First-principles data

* Mn3Fe13 in Amm2: DFT-r2SCAN net spin moment 2.3 μ_B/atom
* ZrAu2 in I4/mmm, No. 139: vdW-DF3-opt2 net spin moment 0.0 μ_B/atom